At the r2SCAN+U level, CoNbO4 (space group C2/m) shows a specific heat capacity at room temperature of 0.491 kJ/(kg K).
At the r2SCAN+U level, SrNi(CO3)2 (space group R-3) shows a C15 of -15.9 GPa.